Ti6CuP2 (No. 189)
functional: r²SCAN
real part of the relative permittivity at 633 nm: 0.83
imaginary relative permittivity (2nk) at 633 nm: 23